DFT results

| formula | symmetry | method | result |
|---|---|---|---|
| Cu₅Te₆ | No. 12 | r2SCAN meta-GGA | energy above hull 105 meV/atom; cohesive energy 2.99 eV/atom; states at Fermi level 0.53 per eV per atom; unenhanced Sommerfeld coefficient 13.8 mJ/(mol K²); density 7.34 g/cm³; formation energy with spin-orbit coupling 0.019 eV/atom |
| AlZn₃Sr₃ | No. 12 | r2SCAN meta-GGA | energy above hull 13 meV/atom; cohesive energy 2.14 eV/atom; states at Fermi level 0.64 per eV per atom; unenhanced Sommerfeld coefficient 10.50 mJ/(mol K²); density 4.08 g/cm³ |
| In₃Pd₁₂Mn | No. 123 | r2SCAN meta-GGA | energy above hull 24 meV/atom; cohesive energy 4.17 eV/atom; states at Fermi level 0.67 per eV per atom; unenhanced Sommerfeld coefficient 25.3 mJ/(mol K²); density 11.09 g/cm³ |
| Cr2MnIr9 | P-1 | r2SCAN meta-GGA | energy above hull 96 meV/atom; cohesive energy 6.35 eV/atom; states at Fermi level 0.77 per eV per atom; unenhanced Sommerfeld coefficient 21.8 mJ/(mol K²); density 18.79 g/cm³; formation energy with spin-orbit coupling -0.158 eV/atom |